Simulation summary

r²SCAN gives tetragonal Hf1 Rh1 Sc1 Zr1 (P4mm, #99) a mean Bader charge (Sc) of 1.33 e, a mean Bader charge (Hf) of 0.81 e and a mean Bader charge (Rh) of -1.94 e.

GGA-PBEsol gives VFe2Pt2 (C2/m) (remark: doubtful) an energy of formation of -0.3 eV/atom.

r²SCAN predicts that tetragonal In1 O6 Pt1 Ta1 (P42nm, #102) has an energy of formation of -1.9 eV/atom.

PET-OMAD-S (machine-learned potential) gives MgYAu2 (P63/mmc) a shear modulus (Hill average) of 39.23 GPa, a Young's modulus (Hill average) of 103.3 GPa, an elastic constant C11 of 141.8 GPa, an elastic constant C12 of 70.91 GPa, an elastic constant C13 of 61.67 GPa and an elastic constant C33 of 173.7 GPa.